Computed values

r²SCAN+U+rVV10 gives trigonal Br6InTlV (P-31c, No. 163) an energy above hull (E_hull) of 28 meV atom⁻¹, a crystal density of 4.83 g/cc and a formation enthalpy with spin-orbit coupling of -1.020 eV/atom.
r2SCAN predicts that hexagonal Ag2GaMg (P63/mmc, No. 194) has a ⟨V_Bader⟩(Mg) of 6.8 Å³, a ⟨V_Bader⟩(Ag) of 23.8 Å³ and a ⟨V_Bader⟩(Ga) of 18.8 Å³.
r2SCAN predicts that LaNiZnN (P4/nmm) (remark: metallic, and in good metals electrons carry most of the heat) has a B/G of 2.46, a speed of sound (longitudinal) of 5.05 km s⁻¹, a transverse elastic wave velocity v_t of 2.59 km s⁻¹, an average sound velocity of 2.91 km s⁻¹, a Debye temperature of 342 K and a minimum lattice thermal conductivity of 0.89 W/(m K).
HSE06, on the structure from r²SCANh, of the electrons alone, at long wavelengths gives rhombohedral LaPaTe4 (R-3m, No. 166) a n (HSE06) of 3.391 and a HSE06-calculated refractive-index anisotropy Δn of 0.116.
LDA predicts that AlBN2 (Cm) (-0.5% biaxial strain in the (100) plane) has a mean atomic volume of 8.7 Å³ per atom.
derived from diffusion Monte Carlo on cohesion (with LDA's fixed nodes) and from the RPA on formation and cohesion (on r²SCAN's orbitals) predicts that LiAlB4C4 (C2/m) has a RPA underestimate of E_coh of 0.40 eV/atom.
HSE06 predicts that Na2CdSnCl6 (R3) has a calculated minimum direct band gap of 4.023 eV.
r2SCAN gives hexagonal AgCuZr (P-6m2, No. 187) a N_4d(E_F) of Zr in states/(eV·Zr atom) of 1.23, a N_3d(E_F) of Cu in states/(eV·Cu atom) of 0.088 and a N_4d(E_F) of Ag in states/(eV·Ag atom) of 0.057.
DD-RSH-CAM gives H in an interstitial position (H_i) in rhombohedral CaSnO3 (calcium stannate) (R-3, No. 148) (remark: further charges may be stable) an ε(+/-) − E_v of 5.80 eV and an E_c − ε(+/-) of 0.53 eV.
r2SCAN predicts that EuSi2O2N2 (P1) has a total magnetic moment per atom of 1.00 μB per atom.
r2SCAN predicts that hexagonal Al5C3N (P63/mmc, No. 194) has a principal EFG component V_zz at the N site of -1.38 ×10²¹ V/m², a (V_xx − V_yy)/V_zz at the N site of 0.00, a magnitude of e²qQ/h at the N site of 0.684 MHz and a highest zero-field quadrupole resonance frequency of the N nuclei of 0.513 MHz.
r²SCAN shifted to the HSE06 gap gives monoclinic Ba2Cs2O6Te (C2/m, No. 12) a direct absorption onset at α = 1 μm⁻¹ of 4.38 eV, a calculated excess of the optical onset over the energy gap of 0.71 eV, a direct absorption onset at α = 10 μm⁻¹ of 4.93 eV, an α at 589 nm (direct transitions only) of 0.00 per μm and an ideal solar cell efficiency for a 0.5 μm thick absorber with direct absorption only of 0.0 %.
r²SCAN+rVV10 gives hexagonal Sb3YZn3 (P63/mmc, No. 194) an energy above hull (E_hull) of 45 meV atom⁻¹, a cohesive energy E_c of 2.93 eV/atom, a crystal density of 5.97 g/cc and a formation enthalpy with spin-orbit coupling of -0.389 eV/atom.
r²SCAN+rVV10 predicts that C7H8O2S (P-1) has a principal EFG component V_zz at the S site of 16.2 ×10²¹ V/m², a (V_xx − V_yy)/V_zz at the S site of 0.58, a magnitude of e²qQ/h at the S site of 27.2 MHz and a highest zero-field quadrupole resonance frequency of the S nuclei of 14.4 MHz.
r2SCAN predicts that NiPdGaAl (F-43m) has an ε_1 at 633 nm of -0.98 and an imaginary part of the dielectric function at 633 nm of 5.7.
r2SCAN predicts that tetragonal In3MnNi12 (P4/mmm, No. 123) has a maximum ρλ over the transport axes of 16.8 ×10⁻¹⁶ Ω m² and a transport spin polarisation of 38 %.
r²SCAN with HSE06 band edges gives interstitial V in LaV3O9 (P21/m) (remark: further charges may be stable) an ε(2+/0) − E_v of 2.95 eV and an E_c − ε(2+/0) of 1.25 eV.
r2SCAN gives hexagonal CrN (chromium nitride) (P-6m2, No. 187) a largest atomic magnetic moment of 1.79 μ_B, a saturation magnetic polarisation J_s of 0.00 T, an absolute spin polarisation at the Fermi level of 0.00 % and an energetic preference for ferromagnetism over the lowest-lying alternative ordering of -76.7 meV per magnetic atom. Measurements on CrN (orthorhombic, Pnma) find an ordered moment of 2.4 μB (for Cr).
HSE06+SOC gives clinosafflorite (cobalt diarsenide) an undoped electrical conductivity over relaxation time at 300 K of 0.010 ×10¹⁸ per Ω m s, an undoped electrical conductivity over relaxation time at 600 K of 0.55 ×10¹⁸ per Ω m s and an undoped electrical conductivity over relaxation time at 900 K of 2.9 ×10¹⁸ per Ω m s.
r2SCAN gives YZr5N6 (C2/m) a ΔE_f of -1.95 eV/atom.
r2SCAN gives wollastonite (calcium metasilicate) (P-1, No. 2) a crystal density of 2.91 g/cc, a formation energy ΔE_cp relative to the most competing phases of -28 meV atom⁻¹ and a cohesive energy E_c of 6.33 eV/atom. Experimentally, it has a density of 2.905 g/cm³ (wollastonite, triclinic).
r²SCAN+rVV10 with HSE06 band edges gives P-31m CaSb2O6(10-11) on R-3m TlErS2(0001) (remark: 4f levels left out) an E_v(CaSb2O6) - E_v(TlErS2) of -4.59 eV and an E_c(CaSb2O6) - E_c(TlErS2) of -1.60 eV.
r2SCAN predicts that orthorhombic AlHf3Ti2 (Cmmm, No. 65) has a magnitude of e²qQ/h at the Al site of 1.79 MHz and a highest zero-field quadrupole resonance frequency of the Al nuclei of 0.496 MHz.
r2SCAN gives La2Co2GaC (Immm) (remark: The state that began with all its spins parallel has lost its moments, and lies 14 meV per spin above this order in r2SCAN, which is far less than parallel spins do in the model. So its spins don't follow the model, and none of these values can be relied on) a mean atomic spin moment of cobalt including its induced spin density of 0.44 μ_B.
HSE06+D3 gives hexagonal CrS2 (chromium disulfide) (P63/mmc, No. 194) (treated as non-magnetic) a mean atomic volume of 14.8 Å³ per atom.
r2SCAN gives hexagonal AlSc6Te2 (P-62m, No. 189) (remark: metallic, and in good metals electrons carry most of the heat) a B/G of 1.72, a speed of sound (longitudinal) of 5.34 km s⁻¹, a transverse elastic wave velocity v_t of 3.06 km s⁻¹, an average sound velocity of 3.40 km s⁻¹, a Debye temperature of 356 K and a minimum lattice thermal conductivity of 0.79 W/(m K).
r2SCAN gives monoclinic C3Cr4Ga3Nb2 (C2/c, No. 15) a principal EFG component V_zz at the Nb site of -1.41 ×10²¹ V/m², a (V_xx − V_yy)/V_zz at the Nb site of 0.28, a magnitude of e²qQ/h at the Nb site of 10.9 MHz and a highest zero-field quadrupole resonance frequency of the Nb nuclei of 1.80 MHz.
HSE06 predicts that tetragonal HfMgPt2Sb2 (I-42d, No. 122) has a calculated smallest direct band-gap energy E_g,dir of 0.17 eV, a calculated band gap including spin-orbit coupling of 0.07 eV and a calculated SOC-corrected minimum direct gap of 0.07 eV.
r²SCAN+rVV10 predicts that monoclinic Al2AmCl8 (P2/c, No. 13) has a ⟨V_Bader⟩(Al) of 4.5 Å³, a ⟨V_Bader⟩(Am) of 22.8 Å³ and a ⟨V_Bader⟩(Cl) of 32.3 Å³.
HSE06 predicts that monoclinic CuN2O8Sr2 (C2/m, No. 12) has a largest local magnetic moment (spin contribution) of 0.701 μ_B.
MACE-MPA-0 (machine-learned potential) predicts that Ba2SrNa (F-43m) (remark: without LO-TO splitting) has a highest Γ-point phonon frequency of 85 1/cm.
r²SCAN+rVV10 gives the 99Ru Mössbauer spectrum of triclinic C13H14Cl2N2O2RuS (P-1, No. 2) a chemical isomer shift of Ru relative to ruthenium metal of -0.12 mm/s, a Ru Mössbauer quadrupole coupling constant e²qQ of 0.99 mm/s, a principal EFG component V_zz at the Ru site of 12.8 ×10²¹ V/m² and a (V_xx − V_yy)/V_zz at the Ru site of 0.87.